Calculated properties

murdochite-type MnNi6O8 by r2SCAN+U -> energy above hull 1 meV/atom, density 6.14 g/cm³
SnCaS2 (Pmn2_1) by r²SCAN -> energy above hull 63 meV/atom, cohesive energy 4.22 eV/atom, density 3.81 g/cm³, formation energy with spin-orbit coupling -1.405 eV/atom
CdSe2O5 (C2/c) by r²SCAN -> energy above hull 0.0 meV/atom, cohesive energy 3.52 eV/atom, density 4.79 g/cm³
Sr6Bi2AsI3 (C2/m) by r2SCAN+rVV10 -> energy above hull 15 meV/atom, cohesive energy 3.56 eV/atom, density 5.00 g/cm³, formation energy with spin-orbit coupling -1.528 eV/atom
RbUOBr4 (C2/m) by r2SCAN+rVV10 -> energy above hull 0.0 meV/atom, cohesive energy 4.31 eV/atom, density 5.11 g/cm³, formation energy with spin-orbit coupling -2.099 eV/atom
KLiZrSe3 (P21/m) by r2SCAN+rVV10 -> energy above hull 11 meV/atom, cohesive energy 4.33 eV/atom, density 4.05 g/cm³
Co2LiRbBr8 (P-1) by r2SCAN+U+rVV10 -> energy above hull 137 meV/atom, density 4.04 g/cm³
AlTeBr (P2_1/c) by r2SCAN+rVV10 -> energy above hull 9 meV/atom, cohesive energy 3.44 eV/atom, density 4.02 g/cm³, formation energy with spin-orbit coupling -0.853 eV/atom
RbLiCrO4 (P31c) by r²SCAN -> energy above hull 0.0 meV/atom, cohesive energy 4.61 eV/atom, density 3.02 g/cm³
PdBa2AsH (P2_1/m) by r2SCAN+rVV10 -> energy above hull 15 meV/atom, cohesive energy 3.82 eV/atom, density 5.84 g/cm³
PaNi2Na2S4 (C2/m) by r²SCAN -> energy above hull 53 meV/atom, cohesive energy 4.55 eV/atom, density 5.08 g/cm³, formation energy with spin-orbit coupling -1.257 eV/atom
YbP2O6 (Cc) by r²SCAN -> energy above hull 87 meV/atom, cohesive energy 5.54 eV/atom, density 4.60 g/cm³, formation energy with spin-orbit coupling -2.652 eV/atom